First-principles data

Calculations on MnPt3Ni4 [P4/mmm] with LDA (remark: not the ground state; doubtful: the cell isn't fully relaxed) yield a unit cell volume of 96.44 Å³, a number of formula units Z of 1 and a volume per atom of 12.06 Å³.
With r2SCAN, we obtain for orthorhombic Lu2 Np1 Pt5 Sc2 [Cmcm] a unit cell volume (Z = 4) of 813.2 Å³ and a volume per atom of 20.33 Å³.
With r2SCAN, we obtain for triclinic Al2 Ca1 Se1 Te3 [P1] a unit cell volume of 229.5 Å³ and a number of atoms in the cell of 7.
Calculations on orthorhombic Cr2 Hf1 O8 [Cmcm] with r2SCAN+rVV10 yield a unit cell volume of 690.4 Å³ and a number of formula units Z of 4.
With HSE06+D3, we obtain for orthorhombic As1 Sb1 Te3 [Pnma] a unit cell volume of 620.1 Å³, a number of formula units Z of 4 and a volume per atom of 31.01 Å³.
Calculations on tetragonal PbTiO3 [P4mm] with PET-MAD-S 1.6 (machine-learned potential) yield a unit cell volume of 65.42 Å³ and a number of atoms in the cell of 5.
With PBEsol, we obtain for tetragonal Cl2 F2 Fr2 Hg1 [I4/mmm] a unit cell volume of 395.3 Å³ and a number of formula units Z of 2.
With r2SCAN, we obtain for tetragonal Au4 Ge3 Si1 Sr2 [P4̄m2] a unit cell volume of 211.5 Å³ and a number of formula units Z of 1.
With r2SCAN, we obtain for rhombohedral Co3 Cu1 V1 [R3̄m] a unit cell volume (hexagonal axes) of 1324 Å³ and a number of atoms in the cell of 120.
With r2SCAN+rVV10, we obtain for orthorhombic Fe1 O4 Ta1 [F222] a unit cell volume (24 atoms) of 292.8 Å³.
Calculations on tetragonal Nb3 O20 V5 [P4/n] with r2SCAN+U yield a unit cell volume of 722.4 Å³ and a number of formula units Z of 2.
With MACE-MPA-0 (machine-learned potential), we obtain for orthorhombic Au2 Cd1 Ge1 Se2 Te2 [Fmm2] a unit cell volume of 957.1 Å³, a number of formula units Z of 4 and a volume per atom of 29.91 Å³.
With optB86b-vdW, we obtain for rhombohedral Sb1 Si1 Te3 [R3̄] a unit cell volume (hexagonal axes) of 962.7 Å³ and a number of formula units Z of 6.
With HSE06+D3, we obtain for cubic Al2 Yb1 [Fd3̄m] a unit cell volume (24 atoms) of 474.7 Å³.
Calculations on orthorhombic Al4 Co1 Ru1 Ta1 Ti1 [Pmm2] with PET-OMat-S (machine-learned potential) yield a unit cell volume of 122.3 Å³ and a number of atoms in the cell of 8.
With PBEsol, we obtain for Cr2O3 [R-3c] a unit cell volume (hexagonal axes, Z = 6) of 287.0 Å³.